## Cu2CdSiSe4 (space group Pmn21), In on Cd's site, in the growth that favours it most
r²SCAN with HSE06 band edges results
defect formation energy at mid-gap: 0.52 eV

## CaSe2O5 (space group Pbca), Li_Ca, in the growth regime where the defect forms most readily
r²SCAN with HSE06 band edges results
defect formation energy at mid-gap: 0.40 eV

## Ag2TeS3 (space group Cc), P on S's site, site 4a at 0.28 0.13 0.64, in the growth that favours it most
r²SCAN with HSE06 band edges results
defect formation energy at mid-gap: 2.38 eV

## Rb2Pt3S4 (space group Fmmm), Va_Rb, in the growth regime where the defect forms most readily
r²SCAN+rVV10 with HSE06 band edges results
remark: further charges may be stable
defect formation energy at mid-gap: 0.57 eV

## ordered W0.5Mo0.5S2 (space group P-3m1), Mo_W, in the growth regime where the defect forms most readily
r²SCAN+rVV10 with HSE06 band edges results
defect formation energy at mid-gap: -0.06 eV

## low-temperature monoclinic BaBiO3 (space group P2_1/c), C_O, 4e site at (0.21, 0.73, 0.46), most favorable growth conditions for the defect
r²SCAN with HSE06 band edges results
remark: further charges may be stable
defect formation energy at mid-gap: 7.21 eV

## Cu2HgSnSeS3 (space group Cm), H_i, in the growth regime where the defect forms most readily
r²SCAN with HSE06 band edges results
defect formation energy at mid-gap: 1.11 eV

## Ga4AsP3 (space group P-43m), As on Ga's site, in the growth that favours it most
r²SCAN with HSE06 band edges results
defect formation energy at mid-gap: 1.89 eV

## Mg2CdZnSe4 (space group I-42m), H_i, in the growth regime where the defect forms most readily
r²SCAN+rVV10 with HSE06 band edges results
defect formation energy at mid-gap: 1.74 eV

## Cd5OS4 (space group I-4m2), F_S, 4f (0, 0.5, 0.66), growth limit minimizing the defect's ΔH_f
r²SCAN with HSE06 band edges results
defect formation energy at mid-gap: -0.10 eV

## ZnTe (space group F-43m), Mo_i, in the growth regime where the defect forms most readily
r²SCAN+rVV10 with HSE06 band edges results
defect formation energy at mid-gap: 4.03 eV

## YBiSe3 (space group P2_1/m), Bi_Se, 2e site at (0.75, 0.25, -0.02), most favorable growth conditions for the defect
r²SCAN+rVV10 with HSE06 band edges results
remark: further charges may be stable
defect formation energy at mid-gap: 0.60 eV

## MgCd3Se4 (space group P-43m), Mg on Cd's site, in the growth that favours it most
r²SCAN+rVV10 with HSE06 band edges results
defect formation energy at mid-gap: 0.02 eV

## Sr3TeS2 (space group Immm), Va_Te, in the growth regime where the defect forms most readily
r²SCAN+rVV10 with HSE06 band edges results
remark: further charges may be stable
defect formation energy at mid-gap: -0.69 eV

## anti-Ruddlesden-Popper Ca4Sb2O, Fe_Ca, Wyckoff position 4c at (0, 0.5, 0), growth conditions giving the defect its lowest formation energy
r²SCAN+rVV10 with HSE06 band edges results
defect formation energy at mid-gap: 1.33 eV

## Y4Ga2O9 (space group P21/c), Zr on Y's site, site 4e at 0.27 0.1 0.8, in the growth that favours it most
r²SCAN with HSE06 band edges results
remark: further charges may be stable
defect formation energy at mid-gap: -0.36 eV

## AgGaTe2 (space group I-42d), Ga_Ag, in the growth regime where the defect forms most readily
r²SCAN+rVV10 with HSE06 band edges results
remark: further charges may be stable
defect formation energy at mid-gap: 1.32 eV

## 3R-WSe2 (space group R3m), O on Se's site, site 3a at 0 0 0.25, in the growth that favours it most
r²SCAN+rVV10 with HSE06 band edges results
defect formation energy at mid-gap: 0.66 eV

## BaGa2Si2O8 (space group C2/c), O vacancy, site 8f at 0.25 0.12 0.0, in the growth that favours it most
r²SCAN with HSE06 band edges results
remark: further charges may be stable
defect formation energy at mid-gap: 1.45 eV

## BaCu6Ge2S8 (space group Pbcm), Sb_Ge, Wyckoff position 4c at (0.01, 0.25, 0), growth conditions giving the defect its lowest formation energy
r²SCAN with HSE06 band edges results
defect formation energy at mid-gap: 1.13 eV

## Ag2GeS3 (space group Cmc21), interstitial Ag, in the growth that favours it most
r²SCAN with HSE06 band edges results
defect formation energy at mid-gap: 0.73 eV

## CdGa4As4Se (space group R3m), Ga vacancy, site 3a at 0 0 0.2, in the growth that favours it most
r²SCAN with HSE06 band edges results
remark: further charges may be stable
defect formation energy at mid-gap: 2.60 eV

## AgCuZnSiTe4 (space group I-4), Va_Te, in the growth regime where the defect forms most readily
r²SCAN+rVV10 with HSE06 band edges results
defect formation energy at mid-gap: 2.22 eV

## half-Heusler YNiSb, N_Sb, in the growth regime where the defect forms most readily
r²SCAN with HSE06 band edges results
defect formation energy at mid-gap: 4.67 eV